First-principles data

| compound | symmetry | case | method | remark | result |
|---|---|---|---|---|---|
| CsCl-type HoHg(110) contact on tetragonal RbAlF4(100), lattice match 4 | - | - | r2SCAN+rVV10 with HSE06 band edges | this method failed a lab check: a barrier's change between two metals on one substrate; 4f levels left out | electron barrier 1.70 eV; hole barrier 7.96 eV |
| Rb2NaAmBr6 | Fm-3m | - | r2SCAN+rVV10 | - | electron effective mass 4.40 electron masses |
| monoclinic Ca2Fe2Ge2C | C2/m, monoclinic | - | DFT-HSE06 | - | computed band gap 0.00 eV |
| ZrPd3Zn2 | P-3m1 | - | DFT-r2SCAN | - | reflectance (450 nm) 40 %; reflectance (550 nm) 43 %; reflectance (633 nm) 47 %; reflectance (650 nm) 50 % |
| monoclinic Ti3Fe5P4 | Pm, monoclinic | - | DFT-r2SCAN | - | resistivity times mean free path along worst axis 84.9 ×10⁻¹⁶ Ω m² |
| BaZrN2 | - | (100) film, about 10 Å thick | DFT-HSE06 | - | electron affinity 1.20 eV |
| tetragonal MgFe4Rh5(110) slab | P4/mmm, tetragonal | 4.2 Å film | DFT-r2SCAN | - | surface energy 2.04 J/m² |
| orthorhombic Sr4Ga3Ge | Pmm2, orthorhombic | - | SevenNet-0 (machine-learned potential) | without LO-TO splitting | highest zone-center phonon 151 cm⁻¹ |